## A-type Pm2O3, temp. 300 K
r²SCAN results
median heat-carrier MFP: 16 nm
thermal-conductivity-weighted median phonon group velocity: 3.1 km/s
median relaxation time τ of the heat carriers: 5.4 ps

## CaRhO3 (P21/m)
r²SCAN results
incompressibility: 158 GPa

## sarabauite (CaSb10O10S6), lithium on the calcium site (LiCa), optimal growth conditions for forming the defect
r2SCAN with HSE06 band edges results
remark: further charges may be stable; The perfect crystal gains by a distortion that a defect or a carrier set off in another calculation, so it is probably unstable at 0 K, and these numbers are for the undistorted form
defect formation energy of the -1 charge state for E_F at the valence band edge: 1.83 eV

## Lu2MnTiO6 (P21/c)
r2SCAN+U results
modulus of rigidity: 78 GPa
E: 204 GPa

## Fe7Ga (I4/mmm), keeping the Fe7Sn lattice
r²SCAN results
near-Fermi-level density of states (DOS, window half-width ≈ 0.2 eV): 0.635 states/eV per atom
spin polarisation near the Fermi level: -48.26 %
maximum atom-resolved spin moment: 2.771 Bohr magnetons

## CdNiCl4 (C2/m)
r2SCAN+U+rVV10 results
net magnetic moment μ: 0.00 μB/atom

## Pm-3m KZnF3 (100)/R-3m Sr3V2O8 (0001)
r2SCAN+rVV10 with HSE06 band edges results
valence band step from Sr3V2O8 to KZnF3: -0.997 eV
conduction band step from Sr3V2O8 to KZnF3: 0.148 eV

## YPdPtIn (P63mc)
r²SCAN results
DOS at E_F with SOC: 0.59 per eV per atom

## NbAu4Zn (P4/mmm)
r²SCAN results
plasma energy ħω_p: 6.59 eV
√⟨v_F²⟩: 7.69 ×10⁵ m/s
ρ_0 × λ: 9.61 ×10⁻¹⁶ Ω m²
lowest Drude plasma frequency: 5.08 eV
maximum plasma frequency: 7.23 eV
resistivity–mean free path product along the best axis: 8.17 ×10⁻¹⁶ Ω m²

## Zr2WVS8 (Pmm2)
rev-vdW-DF2 results
volume per atom: 19.7 Å³ per atom

## MgHfPd4Zn2 (P4/mmm)
r²SCAN results
λ at the reflectance dip: 450 nm
reflectivity at the bottom of the spectral dip: 40 %

## SrMnSi, film with its surfaces parallel to the (100) planes, film thickness ~10 Å, plane indexed on the ordered lattice, La replacing the outermost Sr atoms
PBEsol results
remark: doubtful
vacuum work function: 3.14 eV

## VSeS (Pm), spins ferromagnetic
v2-sregTM results
calculated bandgap: 0.00 eV

## ordered Sr0.5Ca0.5Sn (P4/mmm)
r²SCAN results
resistivity–mean free path product along the worst axis: 55.2 ×10⁻¹⁶ Ω m²

## ordered Sr0.8Ca0.2O (I4/m), (001) slab, slab thickness = 10.1 Å
LDA results
remark: doubtful: it includes the strain energy of another functional's geometry
surface energy γ: 0.71 J m-2

## Ba2ZrWO6 (Fm-3m)
r²SCAN results
incompressibility: 178 GPa

## SmF3 (Pnma), temp. 300 K
r²SCAN results
cubic-to-harmonic force ratio in percent at classical thermal displacements: 16
percent of heat-carrying phonon scattering due to four-phonon processes: 4
percentage contribution of tunneling to thermal conductivity: 8

## spinel CuRh2S4
r²SCAN results
unscreened free-carrier plasma energy ħω_p: 1.88 eV
solar absorptance of an opaque sample: 60 %
fraction of daylight transmitted by a 10-nm-thick film: 30 %
average interband ε₂ between 800 and 2500 nm: 8.0

## Rb2PdPtO4 (C2), C2 order
WC results
remark: doubtful: it includes the strain energy of another functional's geometry
enthalpy of formation: -1.00 eV per atom

## Ir2CoPt (R3m), (11-20) slab, slab thickness = 4.0 Å
r²SCAN results
near-Fermi-level density of states (DOS, window half-width ≈ 0.2 eV): 1.008 states/eV per atom
spin polarisation near the Fermi level: -18.29 %
maximum atom-resolved spin moment: 2.226 Bohr magnetons

## GeS2 (P42/nmc), arsenic on the germanium site (AsGe)
DD-RSH-CAM results
(+1/0) charge transition level above the VBM: 1.60 eV
(+1/0) charge transition level below the CBM: 1.20 eV
(0/−1) charge transition level above the VBM: 1.72 eV
(0/−1) charge transition level below the CBM: 1.09 eV

## In3Ga3P5As (P3m1), uniaxial strain ε = -2% along [1-100]
PET-MAD-S 1.6 (machine-learned potential) results
volume per atom: 23.2 Å³ per atom

## BaCdPF (P4/nmm)
r²SCAN results
modulus of rigidity: 29 GPa
E: 74 GPa

## ZrAuGaSn (Pmmm)
r²SCAN results
volume per atom: 19.3 Å³ per atom

## NbVCo (Amm2), (001) surface
r²SCAN results
surface energy γ: 2.78 J m-2

## LaAu3Sn (Cmcm)
r²SCAN results
plasma energy ħω_p: 4.85 eV
√⟨v_F²⟩: 6.92 ×10⁵ m/s
ρ_0 × λ: 15.3 ×10⁻¹⁶ Ω m²
lowest Drude plasma frequency: 3.62 eV
maximum plasma frequency: 5.65 eV
resistivity–mean free path product along the best axis: 11.1 ×10⁻¹⁶ Ω m²

## β-Ti3Au (Pm-3n)
r²SCAN results
net magnetic moment μ: 0.00 μB/atom

## alpha-SrSiO3 (C2/c), hole carriers
r2SCAN+SOC results
remark: The holes are so heavy that they may hop rather than move in bands, which the calculation assumes
thermopower S with 1e+18 carriers/cm³ at 300 K: 758 uV/K
thermopower S with 1e+19 carriers/cm³ at 300 K: 560 uV/K
thermopower S with 1e+20 carriers/cm³ at 300 K: 362 uV/K
thermopower S with 1e+21 carriers/cm³ at 300 K: 162 uV/K

## Mg4SnS4Te (R3m)
AM05 results
hole effective mass (harmonic mean over directions): 0.404 m₀

## monoclinic HfO2, niobium–barium complex (NbHf–BaHf)
r²SCAN results
(−1/−2) charge transition level above the VBM: 3.59 eV
(−2/−3) charge transition level above the VBM: 4.27 eV

## Ho3Ag4Sn4 (Immm)
r²SCAN results
unscreened free-carrier plasma energy ħω_p: 3.05 eV
minimum unscreened plasma energy over polarizations: 2.20 eV
lowest bulk plasmon energy: 12.80 eV
solar absorptance of an opaque sample: 49 %
fraction of daylight transmitted by a 10-nm-thick film: 23 %
spectral width of the hyperbolic regime: 0.00 eV

## RbAg2AsS4 (I-42m)
HSE06 results
calculated bandgap: 1.88 eV